Simulation summary

When Ge1 Lu2 O5 in Pnma, #62 is calculated with HSE06, the theoretical band gap is 5.26 eV.

When rhombohedral lead niobate in R3m, #160 is calculated with r2SCAN, the electrons per atom (filled shells, Pb 6s) is 1.8, the band centre from the valence band top (filled shells, Pb 6s) is -5.27 eV, the electrons per atom (filled shells, Pb 6p) is 0.8, the band centre from the valence band top (filled shells, Pb 6p) is -2.55 eV, the electrons per atom (filled shells, Nb 4d) is 2.5 and the band centre from the valence band top (filled shells, Nb 4d) is -3.61 eV.

When an isolated Al impurity in Hf1 Rh1 in Pm-3m, #221 is calculated with r2SCAN (remark: it replaces Hf; with a chemical potential of -0.45 eV for the replaced atom), the heat of solution from its element is -0.84 eV.

We ran r²SCAN+SOC on CrMn2Fe5 in I4/mmm and found that its magnetic anisotropy constant is 1.04 MJ/m³, its magnetic anisotropy energy is 0.080 meV per magnetic atom, its magnetic anisotropy field is 1.4 T, its magnetic hardness parameter is 0.60, its bound on the energy product is 730 kJ/m³ and its spin magnetisation is 1.92 T.

We ran r2SCAN on Mg2Ni6BC in Fm-3m and found that its site moments (Ni) is 0.19 μB and its site moments (C) is 0.04 μB.

We ran r2SCAN on Sc5CoIr4 in P4/mmm and found that its density is 10.7 g/cm³.

We ran r²SCAN+rVV10 on Bi2O2(C4O4) in C2/m and found that its field gradient Vzz (Bi) is -75.2 ×10²¹ V/m², its field gradient's asymmetry (Bi) is 0.93, its quadrupole coupling size (Bi) is 768 MHz, its highest NQR line (Bi) is 119 MHz, its field gradient Vzz (C) is 4.11 ×10²¹ V/m² and its field gradient's asymmetry (C) is 0.23.

We ran PBE0 on Bi2 Cl3 Cs3 I6 in P-3m1, #164 and found that its volume is 44.3 Å³/atom.

We ran r2SCAN on N2 Pu1 Sr1 in R-3m, #166 and found that its site moments (Pu) is 3.78 μB and its site moments (N) is -0.20 μB.

We ran r²SCAN+rVV10 shifted to the HSE06 gap on Ag1 Ca2 Cl6 Tl1 in R3, #146 and found that its onset of direct absorption at 1 per μm is 5.00 eV, its theoretical onset above band gap is 0.04 eV, its onset of direct absorption at 10 per μm is 5.45 eV, its direct absorption at 589 nm is 0.00 per μm and its efficiency of an ideal solar cell 0.5 μm thick by direct absorption is 0.0 %.

We ran r²SCAN with HSE06 band edges on a Si atom occupying a P lattice site in β-cadmium diphosphide in P4<sub>3</sub>2<sub>1</sub>2, #96 (site 8b at 0.19 0.71 0.43, in the growth that favours it most) and found that its formation energy with Fermi level in mid gap is 1.19 eV.

We ran r2SCAN on Au4 In1 Mg2 Y1 in R-3m, #166 and found that its plasma frequency is 5.58 eV, its rms Fermi velocity is 8.23 ×10⁵ m/s, its resistivity times mean free path is 13.5 ×10⁻¹⁶ Ω m², its lowest plasma frequency is 5.57 eV, its highest plasma frequency is 5.59 eV and its resistivity times mean free path along best axis is 13.4 ×10⁻¹⁶ Ω m².